{"compound": "Li₂C₆H₄O₈S₂·2H₂O", "space_group": "P1̄", "system": "n-type carriers", "method": "r²SCAN + spin-orbit coupling", "remark": "The electrons are so heavy that they may hop rather than move in bands, which the calculation assumes", "highest power factor over relaxation time (300 K) [×10¹⁰ W/(m K² s)]": 5.3, "highest power factor over relaxation time (600 K) [×10¹⁰ W/(m K² s)]": 5.9, "highest power factor over relaxation time (900 K) [×10¹⁰ W/(m K² s)]": 5.0}
{"compound": "TaRuP", "space_group": "Pnma", "system": "neutral P-on-Ru antisite (P_Ru), 24-atom host supercell", "method": "r²SCAN+SOC", "density of states within about 0.4 eV of the Fermi level [states/eV per atom]": 0.421}
{"compound": "Zn₄Te₃Se", "space_group": "P4̄3m", "method": "G0W0 from r²SCAN", "computed band gap by G0W0 [eV]": 2.38}
{"compound": "Cs₂PO₃F", "space_group": "Pnma", "method": "r2SCAN meta-GGA", "computed least direct gap [eV]": 5.28}
{"compound": "Sr2BN2I", "space_group": "P21/m", "system": "at 600 K", "method": "r2SCAN meta-GGA", "median lifetime (heat carriers along the worst direction) [ps]": 6.2}
{"compound": "TlMnSnCl₅", "space_group": "C2/c", "method": "r²SCAN+U+rVV10", "energy above hull [meV/atom]": 92, "density [g/cm³]": 3.82, "formation energy with spin-orbit coupling [eV/atom]": -1.234}
{"compound": "ErNiGa", "space_group": "Pnma", "method": "r2SCAN meta-GGA", "root mean square Fermi speed [×10⁶ m/s]": 0.41, "coupling weighted logarithmic mean phonon energy [meV]": 10, "coupling weighted root mean square phonon energy [meV]": 14, "lambda times mean square phonon energy [meV²]": 90, "phonon energy below which half of lambda lies [meV]": 10, "highest phonon energy [meV]": 27}
{"compound": "Ti₂B₃", "space_group": "Cmcm", "method": "r2SCAN meta-GGA", "rms displacement at 298 K (Ti, a) [Å]": 0.048, "rms displacement at 298 K (Ti, b) [Å]": 0.047, "rms displacement at 298 K (Ti, c) [Å]": 0.048, "rms displacement at 298 K (B, a) [Å]": 0.062, "rms displacement at 298 K (B, b) [Å]": 0.057, "rms displacement at 298 K (B, c) [Å]": 0.054}